Calculated properties

Fe3PbSi2 (P-6m2) by DFT-HSE06 → theoretical E_g 0.0 eV
K2CdH4 (I4/mmm), on the lattice of K2MgH4 by HSE06@PBE → theoretical E_g 1.9 eV
CaBi2O4 (C2/m) by DFT-HSE06 → theoretical E_g 2.9 eV
Bi3AsSe3 (R3m) by DFT-HSE06 → theoretical E_g 0.1 eV